First-principles data

According to r2SCAN+U, CaNi2F6 (P-31m) has a CBM effective mass of 8.80 m_0.

According to r2SCAN+rVV10, MgCdNb$_{2}$S$_{7}$ (No. 5) has a CBM effective mass of 0.48 m_0.

At the r2SCAN+rVV10 level, LiHgI3 (Cmc21) shows a CBM effective mass of 0.49 m_0.

According to r2SCAN+SOC, CaHfIrGa (No. 216) (remark: doubtful) has a CBM effective mass of 0.64 m_0.